Calculated properties

At the PET-OMat-S (machine-learned potential) level, BaSrZnLaTe₄ (space group P2/m) shows an E_f of -1.26 eV per atom.
At the HSEsol level, the (100) facet of CoCrAs₂ (space group Pmn2₁) (film thickness 5.2 Å) shows a density of states N(E) averaged over approximately EF ± 0.4 eV of 0.246 states/eV per atom, a spin polarisation near the Fermi level of 42.18 % and a maximum site-projected spin moment of 3.490 μB.
According to r2SCAN meta-GGA, ZrTaGa (space group Ima2) has a worst-axis ρ0λ of 30.0 ×10⁻¹⁶ Ω m².
At the HSE06 with spin–orbit coupling level, electron carriers in BaMgO₂ (space group P4/nmm) shows a thermopower at 300 K for a doping level of 1e+18 cm⁻³ of -415 μV/K, a thermopower at 300 K for a doping level of 1e+19 cm⁻³ of -223 μV/K and a thermopower at 300 K for a doping level of 1e+20 cm⁻³ of -75 μV/K.